{"formula": "double perovskite Ca2AlNbO6", "xc": "revPBE", "volume of the unit cell [Å³]": 231.2, "number of formula units Z": 2}